DFT (LDA) run on half-Heusler CoSnTa finished: calculated Eg (direct) = 1.494 eV